{"compound": "VMo2S4", "space_group": "C2/m", "method": "r²SCAN", "magnetic moment [μB/atom]": 0.0}
{"compound": "americium phosphide", "space_group": "#225", "method": "PBEsol", "magnetic moment [μB/atom]": 3.0}
{"compound": "Cd6BeNiCr16S32", "space_group": "Cm", "method": "r²SCAN", "magnetic moment [μB/atom]": 0.8}
{"compound": "MnTa3S6", "space_group": "#182", "method": "r²SCAN", "magnetic moment [μB/atom]": 0.4}